Calculated properties

NaZnHP2O7 (space group P-1) (at 300 kelvin) was studied in r2SCAN meta-GGA, where its 50% thermal conductivity accumulation frequency equals 56 1/cm and its 90% thermal conductivity accumulation frequency equals 244 1/cm.
Within r²SCAN+rVV10 with HSE06 band edges, MoTe2 on SnSe2 (remark: unreliable, as it has next to no gap) is found to have a CBO (MoTe2 relative to SnSe2) of 1.15 eV.
MgRu4Si3 (space group P4/mmm) was studied in r2SCAN meta-GGA, where its Ru 4d projected DOS at the Fermi level (states/eV per Ru atom) equals 0.68 and its Si 3p projected DOS at the Fermi level (states/eV per Si atom) equals 0.11.
strontium magnesium tungstate (Sr2MgWO6) (space group I4/m) was studied in r2SCAN meta-GGA, where its electron Fröhlich coupling constant equals 3.59, its E_b (electron polaron) equals 256 meV, its electron polaron effective mass equals 3.8 m0 and its effective longitudinal optical phonon frequency equals 68 meV.